Formula & Space group & Theory & Remark & Pockels coefficient r$_{51}$ [pm/V] & Pockels coefficient r$_{33}$ [pm/V] & Pockels coefficient r$_{13}$ [pm/V] \\
\hline
NaSnN & P6$_{3}$mc & r2SCAN and r2SCAN+rVV10 & signs depend on the cell's orientation & 0.78 & -0.12 & 0.00 \\